KNa2Sb (Fm-3m) was studied in AFQMC on the volume (against r²SCAN+rVV10), where its ΔV/V (AFQMC − DFT) equals 0.7 %.